Computed values

formula  space group  case  theory  result
LiGaGeSe₄  I4̄  -  r2SCAN+rVV10  atomic volume 24.1 Å^3/atom
Gd₃ZnO(110) slab  Pm3̄m  -  r²SCAN  work function Φ 2.75 eV
FeNi8  I4/mmm  -  r²SCAN  first-neighbor distance r(Fe–Ni) 2.46 angstrom; closest Ni–Ni contact distance 2.46 angstrom
CuAsO4  C2/m  -  r2SCAN+rVV10  C11 81.9 GPa; C12 47.4 GPa; C13 55.6 GPa; C22 532 GPa; C23 51.4 GPa; C33 142 GPa
NbV₂Al₄  I4/mmm  -  r²SCAN  real part ε_1 of the complex permittivity for 633 nm light 13; imaginary part of the dielectric function at 633 nm 22
Cu₂MnAlSe₄  I4̄  -  HSE06  atomic volume 22.5 Å^3/atom
Sc₅Pd₂Al₄  Pbam  -  r²SCAN  electric field gradient (EFG) V_zz at palladium nuclei 13.0 ×10²¹ V/m²; (V_xx − V_yy)/V_zz at the Pd site 0.44; unsigned quadrupole coupling constant (QCC) of Pd 207 MHz; highest Pd NQR frequency 60.0 MHz
Ca₂Ni₂GaC  Immm  -  r²SCAN  R(450 nm) 42 %; R(550 nm) 48 %; R(633 nm) 48 %; R(650 nm) 47 %
Ba₃Al₃As₅  R3̄c  Al antisite on the As site, site 36f at 0.06 0.2 0.31, in the growth that favours it most  r2SCAN+rVV10 with HSE06 band edges  defect formation energy of the -2 charge state for E_F at the valence band edge 4.10 eV
NiIrO₄  Cmmm  -  r2SCAN+U  Im ε_inter at ħω = 3 eV 4.4; Im ε_inter at ħω = 5 eV 3.0
Rb₂NaLuCl₆  Fm3̄m  -  r2SCAN+rVV10 shifted to the HSE06 gap  threshold energy for direct absorption of 10 per micrometer 6.92 eV; linear absorption coefficient (direct transitions, 589 nm) 0.00 per μm; ideal solar cell efficiency for a 0.5 μm thick absorber with direct absorption only 0.0 %
Sc₃Au₄Zn₂Ga₂  P3̄m1  -  r²SCAN  3d-projected electron count per Sc site in the occupied bands 1.9; DOS-weighted average of E − E_F over occupied Sc 3d states -2.34 eV; 5d-projected electron count per Au site in the occupied bands 9.6; DOS-weighted average of E − E_F over occupied Au 5d states -5.32 eV; 3d-projected electron count per Zn site in the occupied bands 10; DOS-weighted average of E − E_F over occupied Zn 3d states -7.43 eV
KGdGeS₄  P2₁  -  r2SCAN+rVV10  C11 77.6 GPa; C12 15.3 GPa; C13 13.8 GPa; C22 70.5 GPa; C23 10.4 GPa; C33 42.8 GPa
tetragonal tungsten bronze Ba₃TiTa₄O₁₅  P4/mbm  -  r2SCAN shifted to the HSE06 gap  ordinary-ray index of refraction at a wavelength of 589 nm 2.19; refractive index n_c at 589 nm 2.27
C₂H₄Ba₂F₂O₆S₂  P2₁/c  -  r2SCAN+rVV10  5p-projected electron count per Ba site in the occupied bands 5.9; mean energy of the filled barium 5p states measured from the valence band edge -9.60 eV; 1s-projected electron count per H site in the occupied bands 0.7; mean energy of the filled hydrogen 1s states measured from the valence band edge -4.81 eV; 2p-projected electron count per C site in the occupied bands 3.3; mean energy of the filled carbon 2p states measured from the valence band edge -4.29 eV
Sc4SeS5  C2/m  holes  HSE06+SOC  600 K Seebeck coefficient when doped to 1e+18 carriers per cubic centimeter 636 μV K⁻¹; 600 K Seebeck coefficient when doped to 1e+19 carriers per cubic centimeter 440 μV K⁻¹; 600 K Seebeck coefficient when doped to 1e+20 carriers per cubic centimeter 254 μV K⁻¹; 600 K Seebeck coefficient when doped to 1e+21 carriers per cubic centimeter 103 μV K⁻¹